Computed values

At the TM level, tetragonal LaAlO (lanthanum aluminum oxide) [P4/nmm] shows a unit cell volume (Z = 2) of 131.7 Å³.
At the r2SCAN level, orthorhombic intermetallic CaCu$_5$Ga$_7$ [Imm2] shows a unit cell volume (26 atoms) of 385.6 Å³ and a volume per atom of 14.83 Å³.
According to r2SCAN, tetragonal NaBaSb (sodium barium antimonide) [P4/nmm] has a unit cell volume (Z = 2) of 213.5 Å³.
According to PET-OMat-S (machine-learned potential), tetragonal Nb$_2$MoSi (niobium molybdenum silicide) [P4$_2$/mmc] has a unit cell volume (8 atoms) of 128.8 Å³.